| formula | symmetry | observed | functional | result |
|---|---|---|---|---|
| Li2PuAsN | I4/mcm | - | r2SCAN shifted to the HSE06 gap | refractive index at 589 nm (across c) 3.29; refractive index at 589 nm (along c) 2.84 |
| Na₂NiPd₂O₆ | C2/m | - | r2SCAN+U shifted to the HSE06 gap | refractive index at 589 nm (perpendicular to the ab plane) 2.25; refractive index at 589 nm (along b) 2.69; refractive index at 589 nm (along a) 2.71 |
| antimony trifluoride | C2/m | SbF3 (Ama2): refractive index 1.62 (at 589 nm, middle principal value) | r2SCAN+rVV10 shifted to the HSE06 gap | refractive index at 589 nm (at 11° from c) 1.64; refractive index at 589 nm (at 12° from a) 1.72; refractive index at 589 nm (along b) 1.76 |
| BaNd₂ZnO₅ | I4/mcm | - | r2SCAN shifted to the HSE06 gap | refractive index at 589 nm (across c) 2.08; refractive index at 589 nm (along c) 2.06 |
| MgCd₅P₂Cl₆ | P3̄m1 | - | r2SCAN+rVV10 shifted to the HSE06 gap | refractive index at 589 nm (across c) 2.16; refractive index at 589 nm (along c) 2.24 |
| Y₆NpO₁₂ | R3̄ | - | r2SCAN shifted to the HSE06 gap | refractive index at 589 nm (across c) 2.03; refractive index at 589 nm (along c) 1.97 |
| YAgS2 | Imma | - | r2SCAN shifted to the HSE06 gap | refractive index at 589 nm (along a) 2.73; refractive index at 589 nm (along b) 2.79; refractive index at 589 nm (along c) 2.62 |
| CsCeF₅ | Immm | - | r2SCAN shifted to the HSE06 gap | refractive index at 589 nm (along a) 1.38; refractive index at 589 nm (along b) 1.44; refractive index at 589 nm (along c) 1.45 |
| C₂H₃CuO₂ | P2₁/m | - | r2SCAN+rVV10 shifted to the HSE06 gap | refractive index at 589 nm (at 22° from c) 1.79; refractive index at 589 nm (along b) 1.81; refractive index at 589 nm (at 25° from a) 1.97 |
| GdYCF₂ | P3m1 | - | r2SCAN shifted to the HSE06 gap | refractive index at 589 nm (across c) 3.49; refractive index at 589 nm (along c) 2.63 |
| In₂V₃Cl₈ | C2/m | - | r2SCAN+U+rVV10 shifted to the HSE06 gap | refractive index at 589 nm (at 7° from c) 1.97; refractive index at 589 nm (along b) 1.97; refractive index at 589 nm (nearly perpendicular to the bc plane) 2.00 |
| Ba₄Sn₃VO₁₂ | I4/mmm | - | r2SCAN+U shifted to the HSE06 gap | refractive index at 589 nm (across c) 2.06; refractive index at 589 nm (along c) 2.11 |
| C₆H₈Mn₃O₁₀P₂ | P2₁/c | - | r2SCAN+rVV10 shifted to the HSE06 gap | refractive index at 589 nm (along c) 1.55; refractive index at 589 nm (perpendicular to the bc plane) 1.60; refractive index at 589 nm (along b) 1.64 |
| Ag₂HgSiTe₂Se₂ | C2 | - | r2SCAN+rVV10 shifted to the HSE06 gap | refractive index at 589 nm (at 40° from c) 3.22; refractive index at 589 nm (along b) 3.32; refractive index at 589 nm (at 15° from a) 3.59 |
| CaZnP14 | Pnma | - | r2SCAN shifted to the HSE06 gap | refractive index at 589 nm (along a) 3.42; refractive index at 589 nm (along b) 3.58; refractive index at 589 nm (along c) 3.66 |
| GdCmV₂O₈ | I4̄m2 | - | r2SCAN shifted to the HSE06 gap | refractive index at 589 nm (across c) 2.04; refractive index at 589 nm (along c) 2.20 |
| Au2AgCu2In | P-6m2 | - | PBEsol | refractive index at 589 nm 1.748; extinction coefficient at 193 nm 1.625 |
| AgV2O6H | C2/c | - | r2SCAN shifted to the HSE06 gap | refractive index at 589 nm (at 5° from c) 2.07; refractive index at 589 nm (along b) 2.24; refractive index at 589 nm (nearly perpendicular to the bc plane) 2.30 |
| RbAgBiF₅ | C2/c | - | r2SCAN shifted to the HSE06 gap with spin–orbit coupling | refractive index at 589 nm (at 21° from c) 1.62; refractive index at 589 nm (at 34° from a) 1.66; refractive index at 589 nm (along b) 1.66 |
| LaYbO3 | Pnma | - | r2SCAN shifted to the HSE06 gap | refractive index at 589 nm (along a) 1.90; refractive index at 589 nm (along b) 1.86; refractive index at 589 nm (along c) 1.91 |
| Rb₂PmDySe₄ | P2/m | - | r2SCAN+rVV10 shifted to the HSE06 gap | refractive index at 589 nm (perpendicular to the ab plane) 2.32; refractive index at 589 nm (along b) 2.48; refractive index at 589 nm (along a) 2.49 |
| C₈H₁₆N₂O₈S₂ | P1̄ | - | r2SCAN+rVV10 shifted to the HSE06 gap | refractive index at 589 nm (at 44° from c) 1.66; refractive index at 589 nm (at 36° from b) 1.68; refractive index at 589 nm (at 46° from a) 1.72 |
| KGe₂VCl₈ | P1̄ | - | r2SCAN+U+rVV10 shifted to the HSE06 gap | refractive index at 589 nm (at 31° from c) 1.96; refractive index at 589 nm (at 60° from c) 2.02; refractive index at 589 nm (at 29° from a) 2.13 |
| TbCmV2O8 | I-4m2 | - | r2SCAN shifted to the HSE06 gap | refractive index at 589 nm (across c) 2.03; refractive index at 589 nm (along c) 2.19 |